At the r2SCAN level, PrAuSn (No. 186) shows a mean atoms-in-molecules (AIM) charge on Pr of 1.56 e, a mean atoms-in-molecules (AIM) charge on Au of -1.24 e and a mean atoms-in-molecules (AIM) charge on Sn of -0.32 e.
At the MACE-MPA-0 (machine-learned potential) level, Ca2Au2AsSb (No. 156) (remark: without LO-TO splitting) shows a highest Γ-point phonon frequency of 179 1/cm.
At the r2SCAN level, LaNiSi3 (No. 65) shows an optical absorption per unit volume of a small spherical particle in water between 400 and 700 nm of 14 μm²/μm³ and an optical absorption per unit volume of a small spherical particle in water between 700 and 1350 nm of 4.8 μm²/μm³.
According to LDA, K2GaInO4 (P2/m) has a calculated direct band gap of 2.561 eV.
At the r2SCAN level, ZrPd4Sn (No. 65) shows a distance between the nearest palladium and tin atoms of 2.79 Å and a distance between the nearest zirconium and palladium atoms of 2.79 Å.
At the HSE06 level, ZnH3CPO4 (No. 148) shows a lattice thermal conductivity κa at 300 K (Boltzmann transport, HSE06 hybrid functional) of 1.80 W m⁻¹ K⁻¹, a κph,b (300 K, HSE06 BTE) of 1.80 W m⁻¹ K⁻¹, a HSE06 lattice thermal conductivity κ_lat in the c direction at 300 K from the phonon Boltzmann equation of 2.35 W m⁻¹ K⁻¹, a MFP below which phonons contribute 50% of κ_lat at 300 K (HSE06, BTE) of 24.9 nm, an isotopically pure mean κL at 300 K (HSE06, BTE) of 1.98 W m⁻¹ K⁻¹ and a fraction of the scattering of heat-carrying phonons arising from four-phonon (4ph) processes in an HSE06 Boltzmann transport calculation at 300 K of 20.1 %.
According to GAM, LuOH (No. 166) has a heat of formation of -1.86 eV per atom.
At the LDA level, CuPdNi2Al2 (No. 38) shows a N(E) within ~0.2 eV of EF of 0.465 states/eV per atom.
According to r2SCAN, HfNiAgAl (F-43m) has a N(E) within ~0.2 eV of EF of 0.457 states/eV per atom and an average electron speed at the Fermi level of 3.318 10⁵ m/s.
According to HSE06, VSbO3 (No. 62) has a calculated E_gap of 1.55 eV.
According to r2SCAN, Ni2Ge2STe3 (No. 160) (keeping the Pb2Ge2STe3 lattice) has a nearest-neighbor distance averaged over all atoms of 2.655 Å and an avg. 1NN shell distance (Ni site) of 2.671 Å.
According to r2SCAN, Ta2Nb5Ru (No. 55) has a calculated band gap including spin-orbit coupling of 0.00 eV.
According to r2SCAN, SnGe4Si7 (P3m1) (+1.5% biaxial strain in the (0001) plane) has a lattice parameter a of 4.017 Å, a cell length c of 19.37 Å, a crystal density of 3.718 g cm⁻³, a nearest-neighbor distance averaged over all atoms of 2.408 Å, a shortest Sn–neighbor distance in the first coordination shell of 2.543 Å and a distance from tin to the furthest atom in its first coordination sphere of 2.598 Å.
At the r2SCAN level, K2BaCr2O8 (No. 166) shows a bulk modulus K of 43 GPa.
At the r2SCAN level, La2CoGaSn (P4/mmm) shows a plasma energy of 3.12 eV, a root-mean-square Fermi velocity of 4.31 ×10⁵ m/s, a ρλ of 23.5 ×10⁻¹⁶ Ω m², a smallest principal plasma frequency of 2.82 eV, a ħω_p (max) of 3.26 eV and a best-axis ρλ of 21.6 ×10⁻¹⁶ Ω m².
According to MACE-MPA-0 (machine-learned potential), PbGe8Si3 (P3m1) (+2.25% shear strain between [1-100] and [11-20]) (remark: without LO-TO splitting) has a highest Γ-point phonon frequency of 348 1/cm.